Simulation summary

## rhombohedral YInTeSe (space group R3m)
GGA-PBEsol results
unit-cell volume (hexagonal axes, 12 atoms): 355.0 Å³
volume per atom: 29.59 Å³

## FeMoO4 (space group C2)
r2SCAN+U results
unit cell volume: 314.2 Å³
number of atoms in the cell: 24